Computed values

SmPd2Al2 (I4/mmm, #139) | SevenNet-0 (machine-learned potential) (remark: doubtful: it relaxed to a cell whose proportions differ from the given one's by over 8%) | unit cell volume (Z = 2): 192.7 Å³ | volume per atom: 19.27 Å³
BaSrBi (#44) | PBEsol | unit cell volume (12 atoms): 487.9 Å³
LaAgAlSi2 (I4mm) | BLYP | unit cell volume (Z = 2): 219.2 Å³
SrHgF$_3$ (#164) | r²SCAN | unit cell volume: 179.6 Å³ | number of formula units Z: 2
ordered Ga$_{0.5}$Al$_{0.5}$N (#8) | CHGNet 0.3.0 (machine-learned potential) | unit cell volume: 178.4 Å³ | number of atoms in the cell: 16
HfPdAgAl (#215) | r²SCAN | unit cell volume: 271.3 Å³ | number of atoms in the cell: 16
Rb2AgRhCl6 (Fm-3m) | PBEsol | unit cell volume: 971.2 Å³ | number of formula units Z: 4 | volume per atom: 24.28 Å³
YPtSn (#189) | PBEsol | unit cell volume: 190.0 Å³ | number of formula units Z: 3 | volume per atom: 21.11 Å³
CdSnCl6 (R-3) | SevenNet-0+D3(BJ) (machine-learned potential) | unit cell volume (hexagonal axes): 597.7 Å³ | number of formula units Z: 3
ordered NiGe$_{0.5}$Si$_{0.5}$ (#31) | PET-OMat-S (machine-learned potential) | unit cell volume (8 atoms): 102.9 Å³
Ta$_2$Nb$_2$C$_3$As (#194) | r²SCAN | unit cell volume: 202.2 Å³ | number of formula units Z: 2
YNiAl (#189) | LAK | unit cell volume (Z = 3): 168.6 Å³ | volume per atom: 18.74 Å³